Simulation summary

With r²SCAN+rVV10, we obtain for C7H17CoF3N5O6S (space group P21) a field gradient Vzz (Co) of 3.25 ×10²¹ V/m², a field gradient's asymmetry (Co) of 0.66, a quadrupole coupling size (Co) of 33.0 MHz, a highest NQR line (Co) of 6.75 MHz, a field gradient Vzz (S) of 2.73 ×10²¹ V/m² and a field gradient's asymmetry (S) of 0.40. Calculations on Ta2WAu (space group Cmmm) with DFT (r2SCAN) yield a field gradient Vzz (Ta) of -11.5 ×10²¹ V/m², a quadrupole coupling size (Ta) of 880 MHz, a highest NQR line (Ta) of 188 MHz and a field gradient Vzz (W) of 8.44 ×10²¹ V/m². Calculations on Au8Ge2In (space group C2/m, monoclinic) with DFT (r2SCAN) yield a field gradient Vzz (In) of -11.0 ×10²¹ V/m², a field gradient's asymmetry (In) of 0.34, a quadrupole coupling size (In) of 205 MHz, a highest NQR line (In) of 33.8 MHz, a field gradient Vzz (Ge) of -2.90 ×10²¹ V/m² and a field gradient's asymmetry (Ge) of 0.42. With DFT (r2SCAN), we obtain for Ba4Pd3Zn (space group Pmm2) a field gradient Vzz (Zn) of 5.97 ×10²¹ V/m², a field gradient's asymmetry (Zn) of 0.33, a quadrupole coupling size (Zn) of 17.6 MHz and a highest NQR line (Zn) of 5.17 MHz. Calculations on Na2MnSe2 (space group Ibam) with r²SCAN+rVV10 yield a field gradient Vzz (Na) of -0.56 ×10²¹ V/m², a field gradient's asymmetry (Na) of 0.21, a quadrupole coupling size (Na) of 1.41 MHz, a highest NQR line (Na) of 0.709 MHz, a field gradient Vzz (Mn) of 1.69 ×10²¹ V/m² and a field gradient's asymmetry (Mn) of 0.32. With DFT (r2SCAN), we obtain for Ca7Mg2N6 (space group C2/m, monoclinic) a field gradient Vzz (Mg) of 0.95 ×10²¹ V/m², a field gradient's asymmetry (Mg) of 0.78, a quadrupole coupling size (Mg) of 4.58 MHz and a highest NQR line (Mg) of 1.26 MHz. Calculations on Br2Ca2Te (space group P-3m1, trigonal) with r²SCAN+rVV10 yield a field gradient Vzz (Br) of -4.36 ×10²¹ V/m², a field gradient's asymmetry (Br) of 0.00, a quadrupole coupling size (Br) of 32.5 MHz and a highest NQR line (Br) of 16.3 MHz. With r²SCAN+U, we obtain for K2LaO6Pu (space group Fm-3m, cubic) a field gradient Vzz (K) of 0.00 ×10²¹ V/m², a field gradient Vzz (La) of -0.044 ×10²¹ V/m², a field gradient's asymmetry (La) of 0.00, a quadrupole coupling size (La) of 0.220 MHz, a highest NQR line (La) of 0.047 MHz and a field gradient Vzz (Pu) of 0.00 ×10²¹ V/m². Calculations on Li2PPd3 (space group R-3m, rhombohedral) with DFT (r2SCAN) yield a field gradient Vzz (Li) of 0.00 ×10²¹ V/m², a field gradient Vzz (P) of -2.29 ×10²¹ V/m² and a field gradient's asymmetry (P) of 0.00. With r²SCAN+rVV10, we obtain for AgIn5S8 (space group C2, monoclinic) a field gradient Vzz (Ag) of 1.53 ×10²¹ V/m² and a field gradient's asymmetry (Ag) of 0.51. With DFT (r2SCAN), we obtain for Zn2GeF8 (space group C2/m) a field gradient Vzz (Zn) of -3.74 ×10²¹ V/m², a field gradient's asymmetry (Zn) of 0.32, a quadrupole coupling size (Zn) of 11.0 MHz, a highest NQR line (Zn) of 3.25 MHz, a field gradient Vzz (Ge) of 2.64 ×10²¹ V/m² and a field gradient's asymmetry (Ge) of 0.14. Calculations on SbSe2 (space group C2/m, monoclinic) with r²SCAN+rVV10 yield a field gradient Vzz (Sb) of -17.6 ×10²¹ V/m², a field gradient's asymmetry (Sb) of 0.09, a quadrupole coupling size (Sb) of 232 MHz and a highest NQR line (Sb) of 69.3 MHz. With DFT (r2SCAN), we obtain for OPtZr6 (space group P-1, triclinic) a field gradient Vzz (O) of -1.49 ×10²¹ V/m², a field gradient's asymmetry (O) of 0.99, a quadrupole coupling size (O) of 0.922 MHz and a highest NQR line (O) of 0.244 MHz. With r²SCAN+U, we obtain for Cs2F6MnNa (space group I4/mmm, tetragonal) a field gradient Vzz (Cs) of 3.06 ×10²¹ V/m², a field gradient's asymmetry (Cs) of 0.00, a quadrupole coupling size (Cs) of 0.253 MHz, a highest NQR line (Cs) of 0.054 MHz, a field gradient Vzz (Na) of -1.18 ×10²¹ V/m² and a field gradient's asymmetry (Na) of 0.00. Calculations on Cs2C3HO3N3·2H2O (space group Imm2) with DFT (r2SCAN) yield a field gradient Vzz (Cs) of 2.88 ×10²¹ V/m², a field gradient's asymmetry (Cs) of 0.52, a quadrupole coupling size (Cs) of 0.239 MHz and a highest NQR line (Cs) of 0.050 MHz. With DFT (r2SCAN), we obtain for AgAu6Sr2Zn (space group C2/m, monoclinic) a field gradient Vzz (Zn) of -6.95 ×10²¹ V/m², a field gradient's asymmetry (Zn) of 0.17, a quadrupole coupling size (Zn) of 20.5 MHz and a highest NQR line (Zn) of 6.12 MHz. With DFT (r2SCAN), we obtain for Ir5Mg2Si2Sn (space group P4/mbm, tetragonal) a field gradient Vzz (Mg) of 0.91 ×10²¹ V/m², a field gradient's asymmetry (Mg) of 0.55, a quadrupole coupling size (Mg) of 4.36 MHz, a highest NQR line (Mg) of 1.24 MHz, a field gradient Vzz (Sn) of 3.96 ×10²¹ V/m² and a field gradient's asymmetry (Sn) of 0.00. Calculations on Ag4Ca3Ge4 (space group Immm, orthorhombic) with DFT (r2SCAN) yield a field gradient Vzz (Ag) of -3.68 ×10²¹ V/m² and a field gradient's asymmetry (Ag) of 0.79. Calculations on In2NOSr6 (space group Fm-3m, cubic) with r²SCAN+rVV10 yield a field gradient Vzz (N) of 0.26 ×10²¹ V/m², a field gradient's asymmetry (N) of 0.00, a quadrupole coupling size (N) of 0.126 MHz and a highest NQR line (N) of 0.095 MHz. Calculations on C16H17NO3S2 (space group P-1) with r²SCAN+rVV10 yield a field gradient Vzz (N) of -7.46 ×10²¹ V/m², a field gradient's asymmetry (N) of 0.02, a quadrupole coupling size (N) of 3.69 MHz and a highest NQR line (N) of 2.79 MHz. Calculations on MoNb5Ru2 (space group I4/mmm, tetragonal) with DFT (r2SCAN) yield a field gradient Vzz (Mo) of -6.57 ×10²¹ V/m², a field gradient's asymmetry (Mo) of 0.00, a quadrupole coupling size (Mo) of 3.50 MHz, a highest NQR line (Mo) of 1.05 MHz, a field gradient Vzz (Ru) of 7.70 ×10²¹ V/m² and a field gradient's asymmetry (Ru) of 0.36. Calculations on BaSr2CaRh (space group P4/mmm) with DFT (r2SCAN) yield a field gradient Vzz (Ba) of 0.69 ×10²¹ V/m², a field gradient's asymmetry (Ba) of 0.00, a quadrupole coupling size (Ba) of 3.95 MHz, a highest NQR line (Ba) of 1.97 MHz and a field gradient Vzz (Sr) of -8.03 ×10²¹ V/m². With DFT (r2SCAN), we obtain for In4PtRh (space group P4/mmm, tetragonal) a field gradient Vzz (Rh) of -0.43 ×10²¹ V/m², a field gradient's asymmetry (Rh) of 0.00, a field gradient Vzz (In) of -2.39 ×10²¹ V/m², a field gradient's asymmetry (In) of 0.77, a quadrupole coupling size (In) of 44.7 MHz and a highest NQR line (In) of 7.08 MHz. With DFT (r2SCAN), we obtain for Pd3Rh2Y (space group Cmmm, orthorhombic) a field gradient Vzz (Y) of 7.47 ×10²¹ V/m², a field gradient's asymmetry (Y) of 0.16, a field gradient Vzz (Rh) of 3.80 ×10²¹ V/m² and a field gradient's asymmetry (Rh) of 0.66.